## ordered Sn0.75Ge0.25O2 (No. 71), Ge monovacancy (V_Ge)
r2SCAN with HSE06 band edges results
remark: further charges may be stable
zero-phonon line for electron capture in charge state +1: 1.63 eV
Franck–Condon shift for electron capture at charge +1: 0.68 eV
mean phonon energy Eph for capture of an electron by the +1 charge state: 62 meV
lower limit of the Huang-Rhys parameter for electron capture at q = +1: 11.0
classical barrier for nonradiative electron capture in the +1 charge state: 0.34 eV
Eem (radiative e⁻ capture, initial charge +1): 0.95 eV